L12 HfIr3 (under 2 GPa) was studied in HSE06 hybrid DFT, where its wavenumber of the lowest-lying optical phonon at the Brillouin zone centre (negative if imaginary) equals 142.7 cm^-1.